First-principles data

Formula, Symmetry, Method, d(log moment)/d(log volume), Bulk modulus (K) [GPa]
orthorhombic La-Mn-Al compound LaMn2Al10, Cmcm, r2SCAN, 1.79, 85.5
Fe8Al, I4/mmm, r2SCAN, 0.64, 161